First-principles data

[DFT (LDA)] GaTlSSe [P63mc, no. 186]: unit-cell volume (8 atoms) = 195.5 Å³
[MS-PBEl] GaOs [Pm-3m, no. 221]: unit cell volume = 27.38 Å³, number of atoms in the cell = 2, volume per atom = 13.69 Å³
[DFT (r2SCAN)] HgAg2Br2I2 [P1, no. 1]: unit cell volume = 245.9 Å³, number of formula units Z = 1, volume per atom = 35.13 Å³
[DFT-PBEsol] SnCuLaS3 [P21/m, no. 11]: unit cell volume (12 atoms) = 257.5 Å³